- beta-copper(II) diphosphate: r²SCAN net magnetic moment 0.00 μB per formula unit
- EuB6 [Pm-3m]: r2SCAN0 net magnetic moment 7.0 μB per formula unit
- GdHTe [P-6m2]: r²SCAN net magnetic moment 0.00 μB per formula unit
- AlMn5CrGe [R3m, No. 160]: r²SCAN net magnetic moment 7.40 μB per formula unit
- U2Co2In [P4/mbm]: r²SCAN net magnetic moment 3.17 μB per formula unit
- FeSi (iron monosilicide) [Fm-3m, No. 225]: revPBE (remark: not the ground state) net magnetic moment 1.17 μB per formula unit
- La4TcCl5 [C2/m]: r2SCAN+rVV10 net magnetic moment 0.27 μB per formula unit
- Ni2PtFeSi5 [Imm2, No. 44]: r²SCAN (remark: another spin order may be lower) net magnetic moment 1.74 μB per formula unit
- PtBiSb [P213]: r2SCAN+rVV10 net magnetic moment 0.00 μB per formula unit
- Sc3CaO5 [Cmcm, No. 63]: r²SCAN net magnetic moment 0.00 μB per formula unit
- TiO2(CO2) [C2]: r2SCAN+rVV10 net magnetic moment 0.00 μB per formula unit
- MnNiSn [F-43m]: optB86b-vdW net magnetic moment 3.30 μB per formula unit
- ZnIn [R-3m]: r2SCAN+rVV10 net magnetic moment 0.00 μB per formula unit
- SrTl2O2 [R-3m, No. 166]: HSE06 net magnetic moment 0.00 μB per formula unit
- orthorhombic dibismuth triselenide [Pnma, No. 62]: r²SCAN net magnetic moment 0.00 μB per formula unit
- Ni2CuF6 [P4_2/mnm, No. 136]: r²SCAN net magnetic moment 0.00 μB per formula unit
- VTaSc2C4 [P6_3/mmc, No. 194]: r²SCAN net magnetic moment 0.00 μB per formula unit
- BiTe2Se6 [C2/m]: vdW-DF-cx net magnetic moment 0.00 μB per formula unit
- Ni2VZrGe4 [P4mm, No. 99]: GGA-PBEsol (remark: another spin order may be lower) net magnetic moment 0.74 μB per formula unit
- MoTi2Te2S4 [P6_3/mmc, No. 194]: r2SCAN+rVV10 net magnetic moment 0.00 μB per formula unit
- Ho5Li3S8 [R-3m, No. 166]: r²SCAN (remark: 4f moments left out) net magnetic moment 0.00 μB per formula unit
- SnGeO4 [Pbcn, No. 60]: r²SCAN net magnetic moment 0.00 μB per formula unit
- VPt2S3Se3 [P3m1]: LDA (remark: another spin order may be lower) net magnetic moment 1.14 μB per formula unit
- Pt3NiPd8 [P1, No. 1]: r²SCAN (remark: another spin order may be lower) net magnetic moment 5.35 μB per formula unit